r²SCAN run on Ba2MgAg6Zn in C2/m, #12 finished: volume-normalized absorption cross section of a small nanosphere in water (400–700 nm) = 37 μm²/μm³, volume-normalized absorption cross section of a small nanosphere in water (700–1350 nm) = 4.8 μm²/μm³